Calculated properties

crystal & symmetry & system & theory & result & measured \\
\hline
CsNaThF$_6$ & R-3 & - & r²SCAN & ρ$_{calc}$ 5.59 g/cc; cohesion energy 5.29 eV/atom & - \\
MnFeOF$_3$ & P-42$_1$m & - & r2SCAN+U & ρ$_{calc}$ 4.27 g/cc & - \\
MnBr2 & Cmcm & - & r2SCAN+U+rVV10 & ρ$_{calc}$ 4.27 g/cc & MnBr2 (hexagonal, P-3m1): density = 4.39 g/cm³ \\
AgO & P4$_2$/mmc & ISPIN = 1 & r²SCAN & ρ$_{calc}$ 7.22 g/cc; cohesion energy 2.93 eV/atom & AgO (P21/c): density = 7.44 g/cm³ (293 K) \\
Ru$_8$B$_7$P & C2 & - & r²SCAN & ρ$_{calc}$ 9.04 g/cc; cohesion energy 6.42 eV/atom; total density of states (TDOS) at E$_F$ 0.299 per eV per atom & - \\
BeH2 & I-43m & - & r²SCAN & ρ$_{calc}$ 0.60 g/cc; decomposition energy ΔE$_d$ (compound minus competing phases) 21 meV per atom; cohesion energy 2.89 eV/atom & BeH2 (amorphous): density = 0.65 g/cm³ (298 K) \\
Cs$_2$Pt & P6$_3$/mmc & - & r2SCAN+rVV10 & ρ$_{calc}$ 7.08 g/cc; cohesion energy 2.65 eV/atom & - \\
K$_4$PdP$_2$S$_8$ & P-1 & - & r2SCAN+rVV10 & ρ$_{calc}$ 2.54 g/cc; decomposition energy ΔE$_d$ (compound minus competing phases) -22 meV per atom; cohesion energy 3.65 eV/atom & - \\
CdF2 & P42/mnm & - & PBEsol & ρ$_{calc}$ 5.486 g/cc; average nearest-neighbor distance 2.214 Å; lattice parameter a 5.101 Å; c 3.499 Å; mean distance between the cadmium site and the 6 closest atoms 2.229 Å & CdF2 (fluorite, Fm-3m): density = 6.386 g/cm³ (295 K, X-ray) \\
NaAlTe$_2$ & I-42d & - & r2SCAN+rVV10 & ρ$_{calc}$ 3.84 g/cc; decomposition energy ΔE$_d$ (compound minus competing phases) 8 meV per atom; cohesion energy 3.27 eV/atom & - \\
Mg$_4$Ag$_4$BiSb$_3$ & P-43m & - & PBEsol & ρ$_{calc}$ 6.642 g/cc; average nearest-neighbor distance 2.801 Å; lattice parameter a 6.509 Å; average distance from Sb to its 4 nearest neighbors 2.801 Å; average distance from Bi to its 4 nearest neighbors 2.871 Å & - \\
La$_4$Co$_4$O$_{11}$ & P1 & - & r2SCAN+U & ρ$_{calc}$ 6.70 g/cc; decomposition energy ΔE$_d$ (compound minus competing phases) 50 meV per atom & - \\
K$_2$NbSbO$_6$ & Fm-3m & - & PBE & ρ$_{calc}$ 4.97 g/cc; cohesion energy 5.03 eV/atom & - \\
LiRhGe & P4/nmm & - & r²SCAN & ρ$_{calc}$ 6.03 g/cc; decomposition energy ΔE$_d$ (compound minus competing phases) -15 meV per atom; total density of states (TDOS) at E$_F$ 0.21 per eV per atom & - \\
TaMoN$_2$ & P6$_3$/mmc & - & r²SCAN & ρ$_{calc}$ 12.17 g/cc; cohesion energy 6.69 eV/atom; total density of states (TDOS) at E$_F$ 0.25 per eV per atom & - \\
Sr$_2$AlPaO$_6$ & I4/m & - & r²SCAN & ρ$_{calc}$ 6.60 g/cc; cohesion energy 6.53 eV/atom & - \\